Crystal, Symmetry, Method, Enthalpy of formation [eV/atom], experiment
tribarium diantimonide, "R-3c, rhombohedral", r2SCAN+rVV10, -1.19, Ba3Sb2 (phase not stated): formation enthalpy -733 kJ/mol
CuSn3As5, "Cm, monoclinic", r2SCAN+rVV10, 0.00, -
Fr2GeSe3, "C2/m, monoclinic", r2SCAN+rVV10, -1.03, -
LaMg5In7, "Imm2, orthorhombic", r2SCAN meta-GGA, -0.24, -